Simulation summary

DFT-r2SCAN run on Fe2Pd3Ni (100) surface in C2/m, t_film = 3.9 Å finished: density of states within about 0.2 eV of the Fermi level = 0.494 states/eV per atom, spin polarisation near the Fermi level = -45.47 %, largest spin moment on one atom = 3.554 μB
rVV10 run on Ru2HfGe2 in I4/mmm finished: density of states within about 0.2 eV of the Fermi level = 0.374 states/eV per atom
DFT-r2SCAN run on ZnPt4Ni2Pd2 in Imm2, cell parameters taken from MgPt4Ni2Pd2 finished: density of states within about 0.2 eV of the Fermi level = 0.685 states/eV per atom, spin polarisation near the Fermi level = -29.25 %, largest spin moment on one atom = 1.054 μB
DFT (LDA) run on Pd3Te4 in R-3m finished: density of states within about 0.2 eV of the Fermi level = 0.420 states/eV per atom
rev-vdW-DF2 run on ZrTe2 (zirconium ditelluride) in P6_3mc finished: density of states within about 0.2 eV of the Fermi level = 0.344 states/eV per atom
DFT-HSE06 run on Hf2TaS2Se4 in P3m1, uniaxially strained by -0.8% along [0001] finished: density of states within about 0.2 eV of the Fermi level = 0.207 states/eV per atom
DFT-r2SCAN run on Ga4AlN2As3 in R3m, at 10 GPa finished: density of states within about 0.2 eV of the Fermi level = 0.054 states/eV per atom
DFT-r2SCAN run on CuSn2Te3 in Immm, cell parameters taken from AgSn2Te3 finished: density of states within about 0.2 eV of the Fermi level = 0.437 states/eV per atom
DFT-PBEsol run on MnCoFe2 in P4/mmm, uniaxially strained by +0.75% along [001] finished: density of states within about 0.2 eV of the Fermi level = 1.138 states/eV per atom, mean Fermi velocity = 2.106 10⁵ m/s, spin polarisation near the Fermi level = 5.42 %, largest spin moment on one atom = 2.273 μB, magnetocrystalline anisotropy (positive for an easy axis) = 0.017 meV/atom, magnetocrystalline anisotropy per volume (positive for an easy axis) = 0.259 MJ/m³
DFT-r2SCAN run on Cu2SnTe3 in Imm2, (010) surface, 12.9 Å film finished: density of states within about 0.2 eV of the Fermi level = 0.063 states/eV per atom
rev-vdW-DF2 run on CoS (cobalt(II) sulfide) in F-43m finished: density of states within about 0.2 eV of the Fermi level = 1.103 states/eV per atom, mean Fermi velocity = 4.422 10⁵ m/s
DFT (LDA) run on Zr4Au in I4/mmm finished: density of states within about 0.2 eV of the Fermi level = 0.925 states/eV per atom
HSE12 run on Zr4C3N in P4/mmm finished: density of states within about 0.2 eV of the Fermi level = 0.151 states/eV per atom
HISS run on Hf3Ni2Ga in P4/mmm finished: density of states within about 0.2 eV of the Fermi level = 0.572 states/eV per atom
DFT-HSE06 run on Fe2Pt5Zn in I4/mmm, cell parameters taken from Fe2Ni5Zn finished: density of states within about 0.2 eV of the Fermi level = 0.358 states/eV per atom, spin polarisation near the Fermi level = 6.55 %, largest spin moment on one atom = 3.044 μB
DFT-PBEsol run on Au3Cu in I4/mmm finished: density of states within about 0.2 eV of the Fermi level = 0.275 states/eV per atom, mean Fermi velocity = 11.19 10⁵ m/s
DFT-r2SCAN run on IrSb in P63/mmc finished: density of states within about 0.2 eV of the Fermi level = 0.440 states/eV per atom, mean Fermi velocity = 8.046 10⁵ m/s
rev-vdW-DF2 run on TiPtS2Te2 in P2/m finished: density of states within about 0.2 eV of the Fermi level = 0.379 states/eV per atom
SCAN+rVV10 run on LaCo2Ge2 in I4/mmm finished: density of states within about 0.2 eV of the Fermi level = 0.614 states/eV per atom
WC run on Ni2B (dinickel boride) in I4/mcm, uniaxially strained by -2.4% along [001] finished: density of states within about 0.2 eV of the Fermi level = 0.637 states/eV per atom
DFT-PBEsol run on IrIn2 in I4/mcm finished: density of states within about 0.2 eV of the Fermi level = 0.484 states/eV per atom, shear modulus (Hill average) = 44.94 GPa, Young's modulus (Hill average) = 119.3 GPa, elastic constant C11 = 162.5 GPa, elastic constant C12 = 113.7 GPa, elastic constant C13 = 72.55 GPa
DFT-PBEsol run on SrMgLaIn in P4mm finished: density of states within about 0.2 eV of the Fermi level = 0.818 states/eV per atom, mean Fermi velocity = 2.785 10⁵ m/s, shear modulus (Hill average) = 16.13 GPa, Young's modulus (Hill average) = 41.58 GPa, elastic constant C11 = 42.11 GPa, elastic constant C12 = 27.23 GPa
DFT-HSE06 run on TiVGe in P4/nmm, shear strain of +1.2% between the [001] and [110] directions finished: density of states within about 0.2 eV of the Fermi level = 0.431 states/eV per atom, energy relative to the unstrained cell = 0.667 meV/atom, shear stress = 1.203 GPa
DFT-PBEsol run on Ti3MoN4 in P-6m2, on the lattice of W3MoN4 finished: density of states within about 0.2 eV of the Fermi level = 0.718 states/eV per atom
DFT-PBEsol run on Os4Pt5 in I4/mmm finished: density of states within about 0.2 eV of the Fermi level = 0.952 states/eV per atom, shear modulus (Hill average) = 162.5 GPa, Young's modulus (Hill average) = 419.5 GPa, elastic constant C11 = 534.6 GPa, elastic constant C12 = 213.1 GPa, elastic constant C13 = 244.3 GPa
HSE12 run on ordered NiAl0.5Ga0.5 in P4/mmm finished: density of states within about 0.2 eV of the Fermi level = 0.262 states/eV per atom, mean Fermi velocity = 10.44 10⁵ m/s
DFT-HSE06 run on Mg4Pd3In in P4/mmm, uniaxially strained by +2.4% along [001] finished: density of states within about 0.2 eV of the Fermi level = 0.274 states/eV per atom
DFT-r2SCAN run on CaPtLi2 in P4/mmm finished: density of states within about 0.2 eV of the Fermi level = 0.302 states/eV per atom, Drude plasma energy (mean over directions) = 4.284 eV, Drude plasma energy (in the basal plane) = 3.795 eV, Drude plasma energy (along c) = 5.123 eV, resistivity times mean free path, ρλ (mean over directions) = 19.62 10⁻¹⁶ Ω m², resistivity times mean free path, ρλ (in the basal plane) = 26.35 10⁻¹⁶ Ω m²
DFT-r2SCAN run on Ta5Fe (101) surface in P4/mmm, t_film = 12.1 Å finished: density of states within about 0.2 eV of the Fermi level = 0.901 states/eV per atom, spin polarisation near the Fermi level = -2.70 %, largest spin moment on one atom = 1.837 μB
MS-B86bl run on B2 cobalt aluminide in Pm-3m, shear strain of +3% between the [001] and [110] directions finished: density of states within about 0.2 eV of the Fermi level = 0.414 states/eV per atom, mean Fermi velocity = 2.895 10⁵ m/s, energy relative to the unstrained cell = 5.111 meV/atom, shear stress = 4.759 GPa
DFT-HSE06 run on Mg6Zn2N in Fm-3m finished: density of states within about 0.2 eV of the Fermi level = 0.289 states/eV per atom
DFT-r2SCAN run on Ti2CrIr2NiGa2 in P-4m2 (remark: doubtful) finished: density of states within about 0.2 eV of the Fermi level = 0.474 states/eV per atom, spin polarisation near the Fermi level = -5.48 %, shear modulus (Hill average) = 60.27 GPa, Young's modulus (Hill average) = 164.1 GPa, elastic constant C11 = 328.6 GPa, elastic constant C12 = 76.75 GPa